Compound, Space group, Method, CV at 50 K [J/(mol K)], CV at 100 K [J/(mol K)], CV at 200 K [J/(mol K)], CV at 298 K [J/(mol K)], CV at 600 K [J/(mol K)], CV at 1000 K [J/(mol K)]
O12 Re1 Sc6, "R3̄, no. 148", r2SCAN, 36, 125, 277, 357, 439, 460